DFT results

Within r2SCAN, monoclinic HfTc3O8 (space group Cm) is found to have a unit-cell volume (24 atoms) of 272.9 Å³ and a volume per atom of 11.37 Å³.
Within r2SCAN, tetragonal FeRhIr2 (space group I4/mmm) is found to have a unit cell volume of 109.3 Å³ and a number of atoms in the cell of 8.
tetragonal BaLa2Nb2O9 (space group I4/mmm) was studied in r2SCAN, where its volume of the unit cell equals 397.5 Å³ and its number of atoms in the cell equals 28.
trigonal In2PSb (space group P3m1) was studied in PET-OMat-S (machine-learned potential), where its cell volume V equals 125.5 Å³, its number of formula units Z equals 1 and its volume per atom equals 31.39 Å³.
Within PBE+D3(BJ), Zn2PBr (space group R3m) is found to have a unit-cell volume (hexagonal axes, Z = 3) of 279.1 Å³.
Within r2SCAN+rVV10, orthorhombic IrSiTe (space group Pbca) is found to have a volume of the unit cell of 456.2 Å³ and a number of atoms in the cell of 24.
Within PBEsol, monoclinic V3B8 (space group C2/m) is found to have a conventional cell volume (Z = 2) of 168.3 Å³.
Within PBEsol, rhombohedral HfCo3 (space group R-3m) is found to have a unit cell volume (hexagonal axes) of 447.3 Å³ and a number of atoms in the cell of 36.
Within HSE06, trigonal Co2Fe7 (space group P-31m) (remark: doubtful: the cells may be in different spin or electronic states, so their differences needn't come from the stated change) is found to have a unit-cell volume (9 atoms) of 90.47 Å³.
tetragonal CaMnFeGe2 (space group I-4m2) was studied in r2SCAN, where its unit cell volume equals 179.8 Å³ and its number of formula units Z equals 2.
Within r2SCAN, tetragonal Hf2Ni2Sn (space group P42/mnm) is found to have a volume of the conventional unit cell (20 atoms) of 332.2 Å³.
Rb3PuNb2O8 (space group P-3m1) was studied in r2SCAN+U, where its unit cell volume equals 270.8 Å³ and its number of formula units Z equals 1.
Within PBE, rhombohedral CuBiO3 (space group R-3c) is found to have a volume of the conventional unit cell (hexagonal axes) of 410.6 Å³, a number of atoms in the cell of 30 and a volume per atom of 13.69 Å³.
cubic V3Co (space group Pm-3n) was studied in LAK, where its unit cell volume (Z = 2) equals 102.8 Å³ and its volume per atom equals 12.85 Å³.
Within r2SCAN+rVV10, rhombohedral Bi2GeS4 (space group R-3m) is found to have a cell volume V (hexagonal axes) of 509.7 Å³ and a number of atoms in the cell of 21.
Within PBEsol, tetragonal In3AsSb2 (space group I-4m2) is found to have a volume of the unit cell (12 atoms) of 389.5 Å³.